DFT results

DFT-LDA gives hexagonal PtTiGe [P$\bar{6}$2m, hexagonal] a theoretical band gap E$_{g}$ of 0.00 eV.
r²SCAN+rVV10 with HSE06 band edges predicts that a La vacancy in orthorhombic AgLaSrSe$_{2}$S [Cmcm, orthorhombic] (remark: further charges may be stable) has a donor level (+/0) above E$_{v}$ of 0.76 eV, a donor ionization energy (+/0) of 1.55 eV, a triple acceptor level (2−/3−) above E$_{v}$ of 1.09 eV and a triple acceptor level (2−/3−) below E$_{c}$ of 1.22 eV.
HSE predicts that the (011) facet of monoclinic RuYCaSrO$_{6}$ [Pc, monoclinic] (half a plane of Y termination above O, from the bulk band edges) has a surface IP of 3.84 eV.
N12 gives monoclinic SnZn$_{2}$Te$_{2}$Se$_{2}$ [P2, monoclinic] a lowest q = 0 optical phonon frequency ν$_{opt}$ (minus sign if imaginary) of 53.65 cm^-1.
HSE gives Th2Np2N7 [Fd-3m] a theoretical minimum direct energy gap of 1.80 eV.
HSE gives KPbAsCl6 [P312] a theoretical minimum direct energy gap of 3.90 eV, a theoretical band gap in the presence of spin-orbit coupling of 3.67 eV and a theoretical lowest direct energy gap with spin–orbit effects of 3.67 eV.
r²SCAN+U+rVV10 gives triclinic MoLiCl$_{6}$ [P1, triclinic] a 4d orbital population per Mo atom (occupied states) of 4.4, a 3p orbital population per Cl atom (occupied states) of 5.3 and a chlorine 3p band centre (filled states only, valence band top at zero) of -2.25 eV.
r²SCAN+rVV10 gives rhombohedral HfSc$_{3}$Ag$_{3}$Te$_{8}$ [R$\bar{3}$m, rhombohedral] an energy separation ΔE to the next valence band of 0.00 eV.
HSE gives Zr-site Mg next to O-site N in monoclinic ZrO$_{2}$ [P2$_{1}$/c, monoclinic] (remark: Mg_Zr–N_O(+5) has rearranged away from the named sites; Mg_Zr–N_O(+5) may not be converged) a transition level (5+/3+) above E$_{v}$ of 1.10 eV and a transition level (5+/3+) below E$_{c}$ of 4.11 eV.
HSE predicts that monoclinic PbBaAs [P2$_{1}$/m, monoclinic] (lattice parameters set to BaSbAs values) has a theoretical band gap E$_{g}$ of 0.00 eV.
r²SCAN predicts that tetragonal In$_{8}$SrLi$_{4}$ [I4/mmm, tetragonal] has a Drude plasma frequency of 4.73 eV, a v$_{F}$,rms of 7.29 ×10⁵ m/s, an electrical resistivity times electron MFP of 17.8 ×10⁻¹⁶ Ω m², a plasma frequency along the direction where it is lowest of 4.10 eV, a maximum Drude plasma frequency of 5.79 eV and a ρλ product along the best axis of 13.3 ×10⁻¹⁶ Ω m².
r²SCAN with HSE06 band edges predicts that Se-site F in orthorhombic NbCu$_{3}$Se$_{2}$S$_{2}$ [Cmm2, orthorhombic] has a donor level (+/0) above E$_{v}$ of 1.52 eV, a donor ionization energy (+/0) of 0.80 eV, an acceptor ionization energy (0/−) of 2.26 eV and an acceptor level (0/−) below E$_{c}$ of 0.06 eV.
MS0 gives a 2D slab of Ge$_{2}$SeTe (uniaxial Δa/a$_{0}$ = +3% at fixed transverse dimensions, with a the shortest lattice vector) a theoretical E$_{g}$ (direct) of 0.935 eV.
r²SCAN predicts that monoclinic Sr$_{2}$CN$_{2}$Br$_{2}$ [C2/m, monoclinic] has an electron effective mass along b of 0.37 m0, an electron effective mass at 6° from [101] of 0.44 m0 and an electron effective mass at 10° from [10$\bar{1}$] of 0.57 m0.
r²SCAN+SOC gives Pt-site Pd in A15 PtMo$_{3}$ (on 1 of 8 sublattice sites) a density of states N(E) averaged over approximately E$_{F}$ ± 0.4 eV of 0.962 states/eV per atom.
r²SCAN+rVV10 predicts that triclinic C$_{4}$H$_{5}$ON$_{2}$I [P$\bar{1}$, triclinic] has a hole effective mass m$_{h}$* at 22° from [001] of 2.1 m0, a hole effective mass at 24° from the a axis of 2.8 m0 and a hole effective mass at 33° from the normal to the ac plane of 5.8 m0.
GGA-PBEsol predicts that tetragonal CuKCl$_{2}$ [I$\bar{4}$2d, tetragonal] (biaxially strained by +1.5% in the (001) plane, cell otherwise fixed) has a lowest q = 0 optical phonon frequency ν$_{opt}$ (minus sign if imaginary) of 48.58 cm^-1.
r²SCAN+U predicts that RbPuO(AsO4) [C2/c] has an E_above_hull of 31 meV/atom and a density of 5.96 g/cc.
r²SCAN predicts that tetragonal PtPd$_{2}$Ir [P4mm, tetragonal] has an interband contribution to ε$_{2}$ at 3 eV of 12 and an interband contribution to ε$_{2}$ at 5 eV of 4.6.
r²SCAN predicts that monoclinic Ti$_{2}$La$_{2}$SiO$_{9}$ [C2/m, monoclinic] (remark: without LO-TO splitting) has a highest phonon wavenumber at q = 0 (without LO–TO splitting) of 1041 cm^-1.
r²SCAN gives rhombohedral BeCaAsH [R$\bar{3}$m, rhombohedral] an E_above_hull of 46 meV/atom, a crystal binding energy relative to isolated atoms of 3.58 eV atom⁻¹ and a density of 3.31 g/cc.
MACE-MPA-0 (machine-learned potential) predicts that BaFePtP2 [F222] has a bulk elastic modulus of 69 GPa.
r²SCAN+rVV10 gives amorphous Ta68Zr18Al14 oxide (remark: a learned potential made the glass; this method failed its lab check; its conductivities tend to be low) a thermal conductivity at 100 K from Allen-Feldman theory of 0.376 W/(m·K), a thermal conductivity at 150 K from Allen-Feldman theory of 0.511 W/(m·K), a thermal conductivity at 200 K from Allen-Feldman theory of 0.610 W/(m·K), a thermal conductivity at 250 K from Allen-Feldman theory of 0.684 W/(m·K), a thermal conductivity at 400 K from Allen-Feldman theory of 0.812 W/(m·K) and a thermal conductivity at 500 K from Allen-Feldman theory of 0.855 W/(m·K).
r²SCAN shifted to the HSE06 gap gives LiThPdIn [F-43m] an optical absorption coefficient for vertical transitions at a wavelength of 589 nm of 75 per μm and an ideal solar cell efficiency for a 0.5 μm thick absorber with direct absorption only of 13.0 %.
r²SCAN+rVV10 gives the (11-20) surface of SrAuAs [P-6m2] (11.0 Å film) an E$_{vac}$ − E$_{F}$ of 3.66 eV.
r²SCAN predicts that AgRuTeO6 [P-31c] has a net spin moment of 0.00 μB per atom.
r²SCAN+rVV10 predicts that monoclinic BaGeSiS$_{4}$ [P2$_{1}$/m, monoclinic] (T/K = 600) has a median heat-carrier MFP of 15 nm, a median v$_{g}$ (heat carriers) of 2.2 km/s and a median relaxation time τ of the heat carriers of 5.6 ps.
PET-OMat-S+D3(BJ) (machine-learned potential) gives LuTi2TaO8 [I-4m2] a bulk elastic modulus of 196 GPa.
r²SCAN+U predicts that monoclinic CuNiS$_{2}$O$_{8}$ [P2$_{1}$/c, monoclinic] has a bulk elastic modulus of 77 GPa.
r²SCAN gives tetragonal GaMg$_{2}$AgS$_{4}$ [I$\bar{4}$2m, tetragonal] (T/K = 300) a median heat-carrier MFP of 49 nm, a median v$_{g}$ (heat carriers) of 2.2 km/s and a median relaxation time τ of the heat carriers of 23 ps.
HSE predicts that tetragonal Ge$_{4}$AsP$_{3}$ [I4mm, tetragonal] (at 9 gigapascals) has a density of states N(E) averaged over approximately E$_{F}$ ± 0.2 eV of 0.199 states/eV per atom.
HISS+SOC gives the (010) facet of monoclinic SnCsFBr$_{2}$ [P2$_{1}$/m, monoclinic] (slab thickness = 8.7 Å) (remark: doubtful: the cells may differ in a second way, such as a distortion that only some of them made, so their differences needn't come from the stated change) a CBM depth below vacuum of 2.15 eV.